Simulation summary

* LaRh2B2O in I4/mmm: PET-MAD-S 1.6 (machine-learned potential) volume of the conventional unit cell 151.1 Å³, number of atoms in the cell 12, volume per atom 12.59 Å³
* Cd1 Mg5 S1 Se5 in P3m1, No. 156: DFT-PBEsol volume of the conventional unit cell (12 atoms) 310.3 Å³
* tantalum niobium selenide TaNbSe in P4mm, No. 99: vdW-DF3-opt1 volume of the conventional unit cell 111.8 Å³, number of formula units Z 2
* SiSn in P3m1: DFT-PBE volume of the conventional unit cell 167.3 Å³, number of atoms in the cell 6
* SrPd2Ag3 in P6/mmm: DFT-r2SCAN volume of the conventional unit cell 121.1 Å³, number of atoms in the cell 6, volume per atom 20.19 Å³
* In5As4Sb in R-3m: DFT-r2SCAN volume of the conventional unit cell (hexagonal axes, 30 atoms) 721.2 Å³, volume per atom 24.04 Å³
* Li2 Rb2 Se1 Te1 in P4mm, No. 99: DFT-HSE06 volume of the conventional unit cell 177.1 Å³, number of formula units Z 1, volume per atom 29.52 Å³
* BaPb3Fe2Nb2O12 in P42nm: r2SCAN+U volume of the conventional unit cell 538.4 Å³, number of formula units Z 2
* Mg1 S1 Se2 Zn2 in Imm2, No. 44: PET-MAD-S 1.6 (machine-learned potential) volume of the conventional unit cell (12 atoms) 272.7 Å³
* MnAlSi in P4/nmm: DFT-r2SCAN volume of the conventional unit cell (Z = 2) 83.58 Å³
* Al5 Sb3 Te3 in P222<sub>1</sub>, No. 17: r2SCAN+rVV10 volume of the conventional unit cell (Z = 2) 667.7 Å³, volume per atom 30.35 Å³
* gallium aluminum oxide Ga<sub>2</sub>Al<sub>4</sub>O<sub>9</sub> in C2/m, No. 12: DFT-HSE06 volume of the conventional unit cell 580.2 Å³, number of formula units Z 4, volume per atom 9.670 Å³